Simulation summary

1. C14 Laves phase TiFe2 [P6_3/mmc]: PET-OMat-S (machine-learned potential) cell volume V 152.2 Å³, number of atoms in the cell 12, volume per atom 12.68 Å³
2. ZnCdRh4O8 [F-43m]: DFT-r2SCAN cell volume V 654.8 Å³, number of formula units Z 4
3. Li3BiO4 [P2/c]: r2SCAN+rVV10 cell volume V (Z = 2) 161.1 Å³, volume per atom 10.07 Å³
4. half-Heusler CoMnSb: DFT-r2SCAN (remark: doubtful) cell volume V 199.7 Å³, number of atoms in the cell 12
5. Rb4Te [R-3m]: rev-vdW-DF2 cell volume V (hexagonal axes) 1018 Å³, number of atoms in the cell 15
6. HfGeSiN4 [Pm]: DFT-PBE cell volume V (14 atoms) 186.9 Å³, volume per atom 13.35 Å³
7. w-boron nitride: MS2 cell volume V (Z = 2) 23.38 Å³
8. ordered inverse spinel dimagnesium titanate: DFT-PBEsol cell volume V 300.2 Å³, number of atoms in the cell 28